{"compound": "CsRbKBi", "space_group": "F-43m, #216", "method": "r2SCAN+rVV10 shifted to the HSE06 gap", "refractive index at long wavelengths": 2.77, "electronic permittivity": 7.65, "refractive index at 589 nm": 3.38, "onset of direct absorption at 1 per μm [eV]": 1.09, "computed onset above band gap [eV]": 0.05, "onset of direct absorption at 10 per μm [eV]": 1.75}
{"compound": "gallium(III) nitride", "system": "calcium replacing gallium paired with boron replacing gallium", "method": "DFT-HSE06", "binding energy (positive if they attract) (Fermi level at the valence band's top) [eV]": 0.90, "binding energy (positive if they attract) (Fermi level at mid-gap) [eV]": 0.38, "binding energy (positive if they attract) (Fermi level at the conduction band's bottom) [eV]": 0.38, "binding energy (positive if they attract) (between neutral defects) [eV]": 0.93}
{"compound": "FeRuTe4", "space_group": "P2/m", "method": "r2SCAN+SOC", "remark": "The undoped crystal's own electrons and holes change the coefficient by 10 μV/K or more up to 10¹⁹ per cm³ at 600 K and up to 10²⁰ at 900 K, and the second set's often at heavier doping and lower temperature too. Those values hang on the gap, and on giving electrons and holes the same relaxation time. r2SCAN usually makes a gap too narrow", "undoped conductivity over relaxation time (third, 300 K) [×10¹⁸ per Ω m s]": 0.00072, "undoped conductivity over relaxation time (third, 600 K) [×10¹⁸ per Ω m s]": 0.11, "undoped conductivity over relaxation time (third, 900 K) [×10¹⁸ per Ω m s]": 0.80}
{"compound": "argutite (germanium oxide)", "system": "germanium self-interstitial, growth conditions giving the lowest defect formation energy", "method": "r2SCAN with HSE06 band edges", "remark": "further charges may be stable", "formation energy with Fermi level at valence band top (charge 0) [eV]": 8.06}
{"compound": "BaAgTeCl", "space_group": "P4/nmm, #129", "method": "r2SCAN+rVV10", "bulk over shear modulus": 2.78, "longitudinal sound speed [km/s]": 3.12, "transverse sound speed [km/s]": 1.54, "mean sound speed [km/s]": 1.73, "Debye temperature [K]": 168, "minimum lattice thermal conductivity [W/(m K)]": 0.37}
{"compound": "In2AlAs2Sb", "space_group": "P3m1, #156", "method": "DFT-PBEsol", "lowest optical phonon at the zone centre (negative if imaginary) [cm⁻¹]": 33.97}
{"compound": "indium vanadate", "space_group": "Cmcm, #63", "system": "oxygen self-interstitial", "method": "r2SCAN with HSE06 band edges", "zero phonon line (electron capture at charge +1) [eV]": 3.02, "relaxation energy (electron capture at charge +1) [eV]": 1.21, "mean phonon energy (electron capture at charge +1) [meV]": 76, "classical barrier to nonradiative capture (electron capture at charge +1) [eV]": 0.67, "emission peak if radiative (electron capture at charge +1) [eV]": 1.81, "emission width at 300 K (electron capture at charge +1) [eV]": 0.75}
{"compound": "TiCoPt2", "space_group": "I4/mmm, #139", "method": "DFT-r2SCAN", "computed band gap with spin-orbit coupling [eV]": 0.00}